| crystal | space group | method | result |
|---|---|---|---|
| spinel CdIn2O4 | - | PBEsol | unit cell volume (Z = 8) 776.4 Å³ |
| Rh3Co3Al2 | P-6m2, hexagonal | PBEsol | volume of the unit cell (8 atoms) 100.5 Å³; volume per atom 12.57 Å³ |
| ScPdAg | Cmcm | HSE06 | cell volume 212.1 Å³; number of formula units Z 4 |
| lithium niobate-type ZnGeO3 | - | rigid-ion Morse (force field) | unit-cell volume (hexagonal axes) 283.4 Å³; number of atoms in the cell 30 |
| Rb3Nb(O2)4 | I-42m | r²SCAN+rVV10 | conventional cell volume (24 atoms) 389.3 Å³ |
| KAg3F6 | Cmmm | PBEsol | unit-cell volume 325.7 Å³; number of formula units Z 2 |
| HfSnS4 | Cmmm, orthorhombic | PBE | cell volume (12 atoms) 280.6 Å³ |
| Mg2Zn2SeTe3 | P-4m2 | r²SCAN0 | unit cell volume (8 atoms) 233.2 Å³ |